In the lab, CdI2 (phase not stated) shows a refractive index of 2.7 (at 600 nm).
Q: What does r2SCAN+rVV10 shifted to the HSE06 gap give for CdI2 (R-3m)?
A: The refractive index at 589 nm (across c) is 2.35 and the refractive index at 589 nm (along c) is 2.32.

Q: What does r2SCAN+rVV10 shifted to the HSE06 gap give for KFeSeS (C2)?
A: The refractive index at 589 nm (along b) is 2.54, the refractive index at 589 nm (at 37° from a) is 2.66 and the refractive index at 589 nm (at 14° from c) is 2.94.

Task: estimate the r2SCAN+rVV10 shifted to the HSE06 gap result for RbBaPaS4 (I4mm).
Answer: refractive index at 589 nm (across c) 2.45 and refractive index at 589 nm (along c) 2.47

Task: estimate the r2SCAN+U shifted to the HSE06 gap result for La3Fe4CmO12 (Pm).
Answer: refractive index at 589 nm (along b) 2.32, refractive index at 589 nm (at 12° from c) 2.34 and refractive index at 589 nm (at 12° from a) 2.35